We ran PBEsol on Hg4S3Te [#115] and found that its GH is 12.99 GPa, its polycrystalline Young's modulus (Hill) is 36.11 GPa, its C11 is 81.69 GPa, its C12 is 35.11 GPa, its C13 is 48.56 GPa and its C33 is 63.36 GPa. When Rb3Sc2NpS6 [C2/m] is calculated with r2SCAN+rVV10, the CBM effective mass is 0.74 mₑ. We ran r2SCAN shifted to the HSE06 gap on Ti2VSe4 [#8] and found that its calculated energy difference ΔE (absorption onset minus band gap) is 0.36 eV, its photon energy hν at the 10 per micron onset of direct absorption is 1.27 eV, its direct-transition absorption coefficient α(589 nm) is 42 per μm and its ideal solar cell efficiency η (thickness L = 0.5 μm, direct absorption) is 20.3 %. We ran r²SCAN on a neutral missing Y atom (V_{Y}) in YMg2Ni9 [#166] (Y-rich) and found that its formation energy of the unrelaxed defect is 4.98 eV and its net magnetic moment change Δμ is 2.4 μ_B. When amorphous 95SiO2–5MgO (mol%) is calculated with r2SCAN+rVV10 (remark: a learned potential made the glass), the constant-volume specific heat (harmonic approximation, 100 K) is 0.262 J/(g K), the constant-volume specific heat (harmonic approximation, 150 K) is 0.414 J/(g K), the constant-volume specific heat (harmonic approximation, 200 K) is 0.541 J/(g K), the constant-volume specific heat (harmonic approximation, 250 K) is 0.648 J/(g K), the constant-volume specific heat (harmonic approximation, 300 K) is 0.739 J/(g K) and the constant-volume specific heat (harmonic approximation, 400 K) is 0.878 J/(g K). When MgPtGa3 [#107] is calculated with PET-OMAD-S (machine-learned potential), the bulk elastic modulus is 82 GPa. We ran r²SCAN on Ta2AlCo5 [#21] (under uniaxial strain of +2.4% in the [100] direction) and found that its softest optical mode frequency at q = 0 (negative if unstable) is 93.41 1/cm. We ran r²SCAN on Sc2SeS2 [Immm] (at 600 K) and found that its heat-carrier mean free path (median) is 16 nm, its median heat-carrier speed is 2.9 km/s and its thermal-conductivity-weighted median phonon lifetime is 5.6 ps. We ran r²SCAN on Ti9ZnIn2 [#123] and found that its volume is 18.0 Å3/atom. We ran HSE06 + spin-orbit coupling on InAsSe3 [C2/m] and found that its undoped electrical conductivity over relaxation time along the best-conducting direction at 600 K is 0.0076 ×10¹⁸ per Ω m s, its undoped electrical conductivity over relaxation time along the best-conducting direction at 900 K is 0.20 ×10¹⁸ per Ω m s, its undoped σ/τ along the second-best conducting axis at 600 K is 0.0016 ×10¹⁸ per Ω m s and its undoped σ/τ along the second-best conducting axis at 900 K is 0.038 ×10¹⁸ per Ω m s. We ran r²SCAN on Ba5PtAg2O [#36] and found that its density of states at the Fermi level is 0.53 per eV per atom. When Cd2MgSeTe2 [#44] is calculated with r²SCAN, the volume is 32.3 Å3/atom. We ran r²SCAN on SrCaYBiO6 [#2] and found that its calculated E_gap is 2.75 eV. When NaMgBN2 [#119] (uniaxial strain ∥ [001]: -2.25%, transverse dimensions constant) is calculated with LDA, the mean electronic dielectric constant ε∞ is 3.087, the zero-frequency electronic refractive index (directional average) is 1.757 and the extraordinary minus ordinary refractive index is 0.233. We ran r²SCAN on KCr3Te3 [P63/m] and found that its absolute value of the nuclear quadrupole coupling constant of chromium is 9.54 MHz, its max. NQR freq. (Cr) is 5.26 MHz, its electric field gradient Vzz at Te is -10.6 ×10²¹ V/m² and its asymmetry parameter of the electric field gradient at Te is 0.81. We ran r²SCAN on YSbS [#129] and found that its Y-4d N(EF) per eV per Y atom is 0.036, its Sb-5s N(EF) per eV per Sb atom is 0.037, its Sb-5p N(EF) per eV per Sb atom is 0.13 and its S-3p N(EF) per eV per S atom is 0.008.